When electrons in BaP4Te2 in Pnma is calculated with HSE06 + SOC, the thermopower S with 1e+18 carriers/cm³ at 900 K is -646 μV/K, the thermopower S with 1e+19 carriers/cm³ at 900 K is -449 μV/K, the thermopower S with 1e+20 carriers/cm³ at 900 K is -265 μV/K and the thermopower S with 1e+21 carriers/cm³ at 900 K is -125 μV/K.